DFT results

Task: estimate the r²SCAN result for NdIrSi (P2<sub>1</sub>3, no. 198).
Answer: cell volume V 253.9 Å³ and number of formula units Z 4

Task: estimate the EAM (force field) result for Fe<sub>9</sub>PtPd<sub>2</sub> (P-3m1, no. 164).
Answer: cell volume (12 atoms) 149.0 Å³

Q: What does r2SCAN+D3(BJ) give for GaAlSb<sub>2</sub> (P6<sub>3</sub>mc, no. 186)?
A: The volume of the conventional unit cell (8 atoms) is 220.9 Å³ and the volume per atom is 27.61 Å³.

Q: What does PET-OMat-S+D3(BJ) (machine-learned potential) give for NbTe2Br2 (P-1)?
A: The conventional cell volume is 282.8 Å³ and the number of formula units Z is 2.

Task: estimate the r²SCAN result for Y<sub>20</sub>CoSi<sub>11</sub> (Amm2, no. 38).
Answer: unit cell volume (Z = 2) 1581 Å³

Task: estimate the r2SCAN+rVV10 result for GeTe (Pnma, no. 62).
Answer: unit cell volume 226.7 Å³ and number of atoms in the cell 8

Task: estimate the PBE result for AlOCl (Pmmn, no. 59).
Answer: cell volume V (6 atoms) 103.4 Å³

Q: What does r²SCAN give for Na2U2SiO8F2 (I41/amd)?
A: The unit-cell volume is 892.8 Å³, the number of formula units Z is 4 and the volume per atom is 14.88 Å³.

Task: estimate the r²SCAN result for Au<sub>5</sub>HgSi (P4/mmm, no. 123).
Answer: cell volume (7 atoms) 126.8 Å³

Q: What does PBE0 give for Pb6ZnS2Se5 (R3m)?
A: The volume of the conventional unit cell (hexagonal axes) is 1475 Å³ and the number of atoms in the cell is 42.

Q: What does SevenNet-0 (machine-learned potential) give for YGe<sub>2</sub> (P6/mmm, no. 191)?
A: The volume of the unit cell (Z = 1) is 66.47 Å³.

Task: estimate the r²SCAN result for Hf<sub>2</sub>TaC<sub>2</sub>N (Immm, no. 71).
Answer: unit-cell volume (Z = 2) 140.6 Å³